Computed values

At the Tersoff (force field) level, SiGe [No. 8] shows a unit-cell volume of 510.5 Å³ and a number of formula units Z of 12.
At the r²SCAN+rVV10 level, B3O3S [P-1] shows a unit-cell volume (56 atoms) of 662.5 Å³.
According to GFN1-xTB (tight binding), zinc-blende AlP [F-43m] has a unit-cell volume (8 atoms) of 171.9 Å³ and a volume per atom of 21.49 Å³.
According to r²SCAN+rVV10, AgHgTeCl [P4/nmm] has a unit-cell volume (Z = 2) of 243.6 Å³.